Computed values

Ca2YBiO6 (R-3) by r2SCAN => average Bader charge of Ca 1.60 e, average Bader charge of Y 2.23 e, average Bader charge of Bi 2.61 e, average Bader charge of O -1.34 e
barium titanium selenide (Cmc21, #36) by r2SCAN+rVV10 => ratio of absorption cross-section to particle volume for a small sphere suspended in water at wavelengths of 400 to 700 nm 12 μm²/μm³, ratio of absorption cross-section to particle volume for a small sphere suspended in water at wavelengths of 700 to 1350 nm 3.5 μm²/μm³
CmWN3 (Ama2, #40) by r2SCAN => mean Bader volume per curium atom 18.8 Å3, average atomic basin volume of tungsten from Bader analysis 11.3 Å3, average atomic basin volume of nitrogen from Bader analysis 15.9 Å3
kesterite copper cobalt tin selenide by r2SCAN => Co spin moment magnitude (with SOC) 2.26 μB